Computed values

According to DFT-r2SCAN, the (010) surface of BaMg2Ti2O7 in Imm2 (ending in half a plane of BaO over TiO2, from the bulk band edges) has an E_vac − E_CBM of 1.90 eV.

At the SCAN+rVV10 level, Mg2LaPt2 in Fmmm shows an atomic volume of 20.6 A^3/atom.

According to r2SCAN+U, Ni7O8 in Cmmm has an atomic volume of 9.5 A^3/atom.

At the r2SCAN+U level, cesium zinc plutonium chloride (CsZnPuCl6) in No. 149 shows a μ0M of 0.19 T.